[MACE-MPA-0 (machine-learned potential)] monoclinic GeSiO4 [Cc]: volume of the unit cell = 396.6 Å³, number of formula units Z = 4
[WC] monoclinic ZnBiS2Cl [C2/m]: conventional cell volume (20 atoms) = 424.3 Å³, volume per atom = 21.21 Å³
[PET-OMat-S (machine-learned potential)] monoclinic Fe2S3 [P2_1/m]: conventional cell volume (Z = 2) = 144.7 Å³, volume per atom = 14.47 Å³
[DFT-r2SCAN] La2ScS3 [P-3m1]: unit cell volume (Z = 1) = 136.4 Å³